r2SCAN meta-GGA gives monoclinic La5NbN6 (C2/m) a closest Nb–N contact distance of 2.21 angstrom and a closest La–N contact distance of 2.50 angstrom.